First-principles data

compound, space group, system, functional, "band gap of the bands used, in HSE06 with spin-orbit coupling [eV]"
TlCuO, No. 11, -, r²SCAN's bands fitted to HSE06's (with spin-orbit coupling), 1.67
AgAs2, No. 29, -, r²SCAN's bands fitted to HSE06's (with spin-orbit coupling), 1.02
HgIn2Te4, P-42m, "temperature: 600, bands: hse06, carriers: holes, doping: 19", r²SCAN's bands fitted to HSE06's (with spin-orbit coupling), 1.11
CuAu2TaSe4, No. 111, "temperature: 600, bands: hse06, carriers: electrons, doping: 19", r²SCAN's bands fitted to HSE06's (with spin-orbit coupling), 1.43
K2Na2Sn2Sb2IBr, R3m, "temperature: 600, bands: hse06, carriers: electrons, doping: 19", r²SCAN's bands fitted to HSE06's (with spin-orbit coupling), 1.44
FeTiTe, F-43m, "temperature: 300, bands: hse06, carriers: holes, doping: 19", r²SCAN's bands fitted to HSE06's (with spin-orbit coupling), 2.01
MoO3, No. 148, "temperature: 900, bands: hse06, carriers: electrons, doping: 19", r²SCAN's bands fitted to HSE06's (with spin-orbit coupling), 3.35
LaIr4Sn3Sb9, No. 146, "temperature: 300, bands: hse06, carriers: electrons, doping: 19", r²SCAN's bands fitted to HSE06's (with spin-orbit coupling), 0.51
Ba2CuScO4, No. 123, -, r²SCAN's bands fitted to HSE06's (with spin-orbit coupling), 3.41
ordered Mg0.8Zn0.2Se, No. 36, "temperature: 900, bands: hse06, carriers: holes, doping: 19", r²SCAN's bands fitted to HSE06's (with spin-orbit coupling), 3.27